First-principles data

HfZrNbS6, neutral hafnium-site vacancy in a sheet, 36-atom cell by PBEsol → density of states N(E) averaged over approximately EF ± 0.4 eV 0.094 states/eV per atom
Ru5Rh (Amm2) by r2SCAN → 400–700 nm absorption cross section per volume of a sphere in water in the small-particle limit 5.4 μm²/μm³, 700–1350 nm absorption cross section per volume of a sphere in water in the small-particle limit 2.6 μm²/μm³
C16H16N2 (P21/c) by r²SCAN+rVV10 → energy offset between the first and second valence bands 0.00 eV
C6H14N4O6 (P21/c) by r²SCAN+rVV10 shifted to the HSE06 gap → static refractive index n(0) 1.60, ε_inf 2.55, refractive index n (λ = 589 nm) 1.61, long-wavelength refractive-index anisotropy 0.217, birefringence Δn at 589 nm 0.226, Vd 50
Zr3NbO (Pm-3m) by r2SCAN (remark: metallic, and in good metals electrons carry most of the heat) → Pugh's ratio B/G 2.30, speed of longitudinal sound waves 5.80 km s⁻¹, transverse wave speed cT 3.04 km s⁻¹, average acoustic velocity 3.40 km s⁻¹, Debye characteristic temperature 386 K, minimal lattice thermal conductivity (k_min) 0.96 W m-1 K-1
Ba2UN3 (Cmme) by r2SCAN → calculated minimum direct band gap 0.23 eV, calculated E_gap with SO coupling 0.12 eV
In2ZrTe3 (C2/m), (010)-oriented surface, 12.8 Å film by vdW-DF3-opt2 → surface EA 4.5 eV
half-Heusler TaCoSn (F-43m), Co vacancy, in the growth that favours it most by r²SCAN with HSE06 band edges → midgap formation energy 1.97 eV
NiMn2O8 (P-3) by r²SCAN+U+rVV10 → dE_g/dP -95.8 meV/GPa, calculated hydrostatic deformation potential of the gap (dE_g/dlnV) 2.49 eV, calculated direct band gap deformation potential ∂Eg,dir/∂ln V 2.04 eV, volume dependence of the magnetic moment, ∂ln m/∂ln V -0.14, bulk modulus under hydrostatic loading 26.0 GPa
Nb3Ir2In3 (P-62m) by r2SCAN → mean net atomic charge of Nb from Bader analysis 1.07 e, mean net atomic charge of Ir from Bader analysis -1.42 e, mean net atomic charge of In from Bader analysis -0.12 e
PdSn on N-terminated diamond(110) by r²SCAN with HSE06 band edges (remark: this method failed its lab check) → Schottky barrier height for electrons 1.66 eV, Schottky barrier height for holes 3.64 eV
YSi3 (I4/mmm), (101)-oriented surface, half a layer of Si termination above Y by r2SCAN → mean in-plane tensile surface stress 1.8 N/m